Computed values

1. CaY5Ru4 (P4/mmm): MACE-MPA-0 (machine-learned potential) unit cell volume 234.2 Å³, number of formula units Z 1
2. cubic CoFeNi₆ (Fm3̄m, No. 225): MEAM (force field) unit cell volume 355.8 Å³, number of formula units Z 4
3. monoclinic Sn₂SiGe₃ (Cm, No. 8): r2SCAN meta-GGA unit cell volume 625.2 Å³, number of formula units Z 4
4. tetragonal Ti₂CuAl₂ (I4mm, No. 107): r2SCAN meta-GGA unit cell volume (Z = 2) 149.8 Å³, volume per atom 14.98 Å³
5. C14H4N2O8Pb2 (C2/c): r2SCAN+rVV10 unit cell volume (120 atoms) 1405 Å³
6. monoclinic Gd₅Ru₂O₁₂ (C2/m, No. 12): r2SCAN meta-GGA unit cell volume 516.4 Å³, number of formula units Z 2, volume per atom 13.59 Å³
7. TaRh2Zn (I4/mmm): GGA-PBEsol unit cell volume (Z = 2) 114.5 Å³
8. rhombohedral ScInN₂ (R3̄m, No. 166): PET-OMat-S+D3(BJ) (machine-learned potential) unit cell volume (hexagonal axes) 143.5 Å³, number of formula units Z 3
9. orthorhombic TiMoAg₃Al₃ (Pmmm, No. 47): EAM (force field) unit cell volume (Z = 1) 137.4 Å³, volume per atom 17.17 Å³
10. monoclinic Y₅Mo₂O₁₂ (C2, No. 5): r2SCAN+U unit cell volume (38 atoms) 502.4 Å³
11. rocksalt barium polonide: HSEsol unit cell volume 357.8 Å³, number of atoms in the cell 8
12. tetragonal Ba₂MgCu₃P₄ (P4̄m2, No. 115): GGA-PBEsol unit cell volume 184.9 Å³, number of atoms in the cell 10
13. monoclinic SrGeSb₂O₈ (C2/m, No. 12): MACE-MPA-0 (machine-learned potential) unit cell volume (Z = 2) 362.2 Å³
14. orthorhombic Cu₃BrI₂ (Imm2, No. 44): r2SCAN meta-GGA unit cell volume (12 atoms) 308.6 Å³
15. tetragonal InAlP₂ (P4̄m2, No. 115): GGA-PBE unit cell volume 94.86 Å³, number of formula units Z 1
16. monoclinic CuH₃NBr (P2₁, No. 4): GGA-PBEsol unit cell volume 149.2 Å³, number of formula units Z 2
17. trigonal TiP₂O₆F₂ (P3̄, No. 147): vdW-DF3-opt2 unit cell volume 143.3 Å³, number of atoms in the cell 11, volume per atom 13.03 Å³
18. tetragonal Hf₃TiCN₂ (I4mm, No. 107): SG4 unit cell volume 177.9 Å³, number of atoms in the cell 14
19. Pt3S4Se2 (P-3m1): rVV10 unit cell volume 180.6 Å³, number of atoms in the cell 9, volume per atom 20.06 Å³
20. trigonal Al₃AsP₂ (P3m1, No. 156): PET-OMat-S (machine-learned potential) unit cell volume 130.4 Å³, number of formula units Z 1, volume per atom 21.73 Å³
21. cubic Na₃Ag₅Se₄ (P4̄3m, No. 215): GGA-PBEsol unit cell volume 262.1 Å³, number of formula units Z 1, volume per atom 21.84 Å³
22. tetragonal MgFe₂O₃ (I4/mmm, No. 139): GGA-PBEsol unit cell volume 113.9 Å³, number of atoms in the cell 12
23. orthorhombic AgAlSTe (I2₁2₁2₁, No. 24): GGA-PBEsol unit cell volume (Z = 4) 398.2 Å³
24. monoclinic Mg₃Zn₂CdS₃Se₃ (Cm, No. 8): r2SCAN meta-GGA unit cell volume (24 atoms) 567.4 Å³